DFT results

Task: estimate the PET-OMat-S (machine-learned potential) result for Fe1 Ir8 Mn1 Ta6 in Immm.
Answer: bulk modulus 237 GPa

Task: estimate the r2SCAN with spin–orbit coupling result for conduction electrons in As4 Se8 Si1 in F4̄3m (remark: The undoped crystal's own electrons and holes change the coefficient by 10 μV/K or more up to 10¹⁹ per cm³ at 900 K, and the second set's often at heavier doping and lower temperature too. Those values hang on the gap, and on giving electrons and holes the same relaxation time. r2SCAN usually makes a gap too narrow. HSE06 gives these bands a gap of 0.98 eV).
Answer: Seebeck coefficient at 600 K (doping 1e+18 per cm³) -506 μV/K, Seebeck coefficient at 600 K (doping 1e+19 per cm³) -320 μV/K, Seebeck coefficient at 600 K (doping 1e+20 per cm³) -144 μV/K and Seebeck coefficient at 600 K (doping 1e+21 per cm³) -38 μV/K

Task: estimate the DFT-HSE06 result for F1 Lu1 O3 Se1 in P2₁/m.
Answer: formation energy -2.4 eV per atom

Q: What does DFT-r2SCAN give for K2HgO2 in I4/mmm?
A: The energy above hull is 0.0 meV/atom, the cohesive energy is 2.77 eV/atom, the density is 4.87 g/cm³ and the formation energy with spin-orbit coupling is -1.211 eV/atom.